First-principles data

Calculations on zirconium titanium cobalt antimonide (ZrTi₄CoSb₂) in I4/mcm, tetragonal with r²SCAN yield a total magnetic moment of 2.98 μB per formula unit.

With PBE, we obtain for Cs2OsO2Cl4 in C2/m a net magnetic moment of 0.00 μB per formula unit.

Calculations on yttrium nickel aluminum fluoride (Y₇Ni₈AlF₄₀) in P2, monoclinic with r²SCAN+U yield a magnetic moment of 0.00 μB/formula unit.

Calculations on Ti₄GeSi₇ in I2₁2₁2₁, orthorhombic with r²SCAN yield a magnetic moment of 0.00 μB per formula unit.

With r²SCAN, we obtain for strontium molybdenum oxide (Sr₃MoO₆) in P1̄, triclinic a total magnetic moment of 0.00 μB/formula unit.

Calculations on barium ruthenium niobium oxide (Ba₂RuNbO₆) in P4/mmm, tetragonal with LAK (remark: another spin order may be lower) yield a total magnetic moment of 1.11 μB/formula unit.

Calculations on 2H-vanadium diselenide in P6₃/mmc, hexagonal with r²SCAN+rVV10 yield a magnetic moment of 0.00 μB/formula unit.

Calculations on MnSn₂ (manganese distannide) in I4/mcm, tetragonal with PBEsol (remark: other calculations of this phase find no net moment) yield a total magnetic moment per formula unit of 2.06 μB.

With r²SCAN+rVV10, we obtain for Na3TbICl5 in P3c1 (remark: 4f moments left out) a net magnetic moment of 0.00 μB per formula unit.

Calculations on calcium thallium germanide (Ca₃Tl₂Ge₃) in Pnma, orthorhombic with r²SCAN yield a total spin moment of 0.00 μB/formula unit.

Calculations on calcium mercury telluride (Ca₃Hg₄Te) in R3̄m, rhombohedral with r²SCAN yield a magnetic moment of 0.00 μB per formula unit.

With r²SCANh, we obtain for Mg2ZnSe2S in Cmc21 a total magnetic moment of 0.00 μB per formula unit.

Calculations on hafnium vanadium nitride (HfVN₂) in P4/mmm, tetragonal with r²SCAN (remark: doubtful; another spin order may be lower) yield a net magnetic moment of 2.04 μB per formula unit.

Calculations on ThTe₂ (thorium ditelluride) in P6̄2m, hexagonal with r²SCAN+rVV10 yield a magnetic moment per formula unit of 0.00 μB.

Calculations on calcium nickel rhodium silicide (Ca₂NiRh₃Si₄) in P4̄m2, tetragonal with r²SCAN yield a magnetic moment of 0.00 μB per formula unit.

With r²SCAN, we obtain for the Mg-Au-Sn compound Mg₂Au₂Sn in P3̄m1, trigonal a magnetic moment per formula unit of 0.00 μB.

Calculations on cerium zinc germanide (CeZnGe₂) in I4/mmm, tetragonal with r²SCAN yield a total spin moment of 0.00 μB per formula unit.

With r²SCAN, we obtain for the Nb-Fe-Ru-Al compound NbFeRuAl in F4̄3m, cubic a total magnetic moment of 0.00 μB/formula unit.

With r²SCAN, we obtain for the Ti-Cr-Ag compound TiCr₂Ag₉ in P4/mmm, tetragonal (remark: another spin order may be lower) a total spin moment per formula unit of 11.35 μB.

Calculations on zinc manganese tantalum oxide (Zn₃Mn₂Ta₄O₁₆) in P1, triclinic with r²SCAN yield a total spin moment per formula unit of 0.00 μB.

Calculations on LaTcSi3 in I4mm with r²SCAN yield a magnetic moment per formula unit of 0.00 μB.

With r²SCAN, we obtain for La₂SiP₂O₂ in Ibam, orthorhombic a net moment of 0.00 μB/formula unit.

With r²SCAN, we obtain for rhodium gold carbide (Rh₅AuC₄) in C2/m, monoclinic a total spin moment per formula unit of 0.00 μB.

Calculations on the Hf-Ti-Fe compound Hf₃TiFe₂ in Amm2, orthorhombic with BLYP (remark: another spin order may be lower) yield a net moment of 0.78 μB/formula unit.

Calculations on LiVO3 in R-3c with r²SCAN yield a net magnetic moment of 0.00 μB/formula unit.

Calculations on Th2TiN4 in Cmce with r²SCAN yield a magnetic moment of 0.00 μB per formula unit.

Calculations on β-brass (CuZn) in Pm-3m with r²SCAN yield a total spin moment per formula unit of 0.00 μB.

Calculations on LaNi4Cu in P-6m2 with r²SCAN yield a magnetic moment of 1.04 μB per formula unit.

Calculations on Rb3Sr2Pd10Tl5 in C2/m with r²SCAN yield a total magnetic moment of 0.00 μB per formula unit.

Calculations on full-Heusler Li₂TlBi with r²SCAN+rVV10 yield a net magnetic moment of 0.00 μB/formula unit.

Calculations on BiPdIrO6 in P42nm with r²SCAN yield a magnetic moment of 1.27 μB/formula unit.

With PBEsol, we obtain for samarium chromium silicide (SmCr₂Si₂) in I4/mmm, tetragonal (remark: 4f moments left out) a net magnetic moment of 0.00 μB per formula unit.